DFT results

* UKO3 (Pm-3m): GGA-PBE total magnetic moment 0.00 μB/formula unit
* FeVO4 (Immm): GGA-PBEsol magnetic moment 0.01 μB per formula unit
* Rh4Hf3Si4 (Immm): r²SCAN net moment 0.00 μB/formula unit
* ScB6S4 (R-3): r²SCAN net magnetic moment 0.00 μB/formula unit
* Zn4RuMn (P4/mmm): PBEsol+SOC (remark: another spin order may be lower) net magnetic moment 2.68 μB per formula unit
* Sn7CoLa3 (Amm2): r²SCAN+rVV10 net moment 0.00 μB/formula unit
* NdKTe4 (P4/nbm): r²SCAN+rVV10 (remark: 4f moments left out) total spin moment 0.00 μB/formula unit
* double perovskite MnNiLa2O6 (P21/c): r²SCAN+U magnetic moment 5.0 μB/formula unit
* Pd7Se6 (Pm-3m): r²SCAN magnetic moment 0.00 μB per formula unit
* Ti6Ga2N (P-3m1): r²SCAN total spin moment 0.00 μB/formula unit
* Hf8Ti24CuC20S16 (P-3m1): r²SCAN magnetic moment 0.00 μB per formula unit
* Ca4LiB3N6 (Im-3m): r²SCAN magnetic moment 0.00 μB per formula unit
* PtN2 (Pa-3): r²SCAN magnetic moment 0.00 μB per formula unit
* Ni2Si (P-62m): r²SCAN magnetic moment 0.00 μB/formula unit
* FeNi8O9 (I4/mmm): r²SCAN+U magnetic moment 0.00 μB per formula unit
* Pd2SrGe (R-3m): r²SCAN magnetic moment 0.00 μB per formula unit
* Mo3NbB5 (I41/amd): r²SCAN net magnetic moment 0.00 μB per formula unit
* ZrVS2 (Pmma): r²SCAN (remark: another spin order may be lower) magnetic moment 1.77 μB per formula unit
* defect chalcopyrite CdGa2S4 (I-4): r²SCAN total spin moment 0.00 μB per formula unit
* Au3MnTi4 (P4/mmm): r²SCAN (remark: another spin order may be lower) net magnetic moment 1.84 μB per formula unit
* Sc4MgFe (F-43m): r²SCAN magnetic moment per formula unit 0.41 μB
* Ni3LiNa2O8 (Pm): r²SCAN+U (remark: the magnetic order is undecided) magnetic moment per formula unit 1.00 μB
* Ni2Np (R-3m): PBEsol+SOC magnetic moment 0.00 μB/formula unit
* rock-salt CaTe: PBE0 magnetic moment 0.00 μB/formula unit
* Mn2CdKF7 (Imma): PBE+U total spin moment per formula unit 0.00 μB
* Hf2Ir5Mn (Amm2): vdW-DF-cx (remark: another spin order may be lower) net moment per formula unit 3.26 μB
* In2Mg2Te5 (P1): GGA-PBE net moment 0.00 μB per formula unit
* TiZnCsCl6 (C2): r²SCAN+U+rVV10 net magnetic moment 0.00 μB per formula unit
* MnTe (I-4m2): GGA-PBEsol total spin moment 0.00 μB per formula unit
* Tm7P3S6 (P-31m): r²SCAN+rVV10 (remark: 4f moments left out) total magnetic moment 0.00 μB/formula unit
* MnMg13 (C2/m): DFT-LDA (remark: not the ground state) magnetic moment 3.00 μB/formula unit
* Mn2LiNaCs2Te4 (C222): r²SCAN (remark: not the ground state) magnetic moment 10.0 μB/formula unit